Computed values

- orthorhombic GaAl3N2Bi2 (Cmm2, No. 35): r2SCAN+D3(BJ)+SOC cell volume 313.3 Å³, number of atoms in the cell 16
- Ni3SnPbS2 (R-3m): AM05 cell volume (hexagonal axes) 346.2 Å³, number of atoms in the cell 21
- orthorhombic W-Mo compound WMo2 (Fmmm, No. 69): GGA-PBE cell volume 190.6 Å³, number of formula units Z 4, volume per atom 15.88 Å³
- AgAuSn (I4/mmm): GGA-PBE cell volume 250.0 Å³, number of atoms in the cell 12
- orthorhombic Hf2ZrVTiN5 (Imm2, No. 44): PET-OMat-S (machine-learned potential) cell volume 218.2 Å³, number of atoms in the cell 20, volume per atom 10.91 Å³
- hexagonal RbNa2Zn3As3 (rubidium sodium zinc arsenide) (P6322, No. 182): r²SCAN cell volume 442.4 Å³, number of atoms in the cell 18
- rhombohedral KAuF6 (potassium gold fluoride) (R-3, No. 148): BEEF-vdW cell volume (hexagonal axes) 390.5 Å³, number of atoms in the cell 24
- orthorhombic HfGeO4 (Cmmm, No. 65): MACE-MPA-0 (machine-learned potential) cell volume (12 atoms) 134.3 Å³
- Sn3N4 (P31c): GGA-PBEsol cell volume (28 atoms) 473.0 Å³
- B2 AuZn (Pm-3m, No. 221): PET-OMAD-S (machine-learned potential) cell volume 30.53 Å³, number of atoms in the cell 2
- trigonal HfZrVSe6 (hafnium zirconium vanadium selenide) (P312, No. 149): rev-vdW-DF2 cell volume 208.6 Å³, number of atoms in the cell 9, volume per atom 23.18 Å³
- tetragonal Sc-Ag-Zn compound Sc4AgZn (P4/mmm, No. 123): r²SCAN cell volume (6 atoms) 128.3 Å³, volume per atom 21.39 Å³
- triclinic Cd2Pb4Se3S3 (P1, No. 1): r²SCAN cell volume 315.0 Å³, number of formula units Z 1
- tetragonal Tl2ZnF4 (thallium zinc fluoride) (I4/mmm, No. 139): r²SCAN cell volume 234.5 Å³, number of atoms in the cell 14
- Ta5Co4Mo (P4/mmm): r2SCAN-L cell volume 146.8 Å³, number of formula units Z 1, volume per atom 14.69 Å³
- triclinic GaS2 (gallium sulfide) (P-1, No. 2): r2SCAN+D3(BJ) cell volume (Z = 2) 133.5 Å³